Calculated properties

r2SCAN run on NbVNi in Amm2 finished: volume of the conventional unit cell (24 atoms) = 332.2 Å³
r2SCAN+U run on Li3MnO4 in Pmn21, No. 31 finished: unit cell volume = 165.1 Å³, number of formula units Z = 2, volume per atom = 10.32 Å³
MS-PBEl run on HfNbZnC in P-3m1, No. 164 finished: volume of the conventional unit cell (8 atoms) = 122.9 Å³
HSE06 run on AlPO4 in P21, No. 4 finished: unit-cell volume = 191.9 Å³, number of atoms in the cell = 12, volume per atom = 15.99 Å³
HSE06 run on IrYF6 in R-3, No. 148 finished: volume of the unit cell (hexagonal axes) = 407.4 Å³, number of formula units Z = 3
PBE run on TiNiAl in P3m1 finished: cell volume V = 43.04 Å³, number of atoms in the cell = 3
r2SCAN+rVV10 run on Be4P2S in R-3m, No. 166 finished: conventional cell volume (hexagonal axes, Z = 3) = 295.7 Å³
LDA run on AgCu2SbSe4 in I-42m, No. 121 finished: unit cell volume (16 atoms) = 370.4 Å³